* LaPtSb (space group P63/mmc): mBEEF unit cell volume (6 atoms) 150.0 Å³
* AlSiSe3 (space group R-3, rhombohedral): r2SCAN unit cell volume (hexagonal axes) 710.1 Å³, number of formula units Z 6